Computed values

Within r2SCAN meta-GGA, Ag₅SbO₄ (space group C2/m) is found to have a real permittivity ε′ at 633 nm of 4.2 and an imaginary part of the relative permittivity at 633 nm of 4.6.

Within r2SCAN+rVV10, C₂H₅N₄O₃PZn (space group P2₁/c) is found to have an average QTAIM charge of Zn of 1.40 e, an average QTAIM charge of C of 1.82 e, an average QTAIM charge of P of 3.67 e, an average QTAIM charge of O of -1.52 e, an average QTAIM charge of N of -1.38 e and an average QTAIM charge of H of 0.28 e.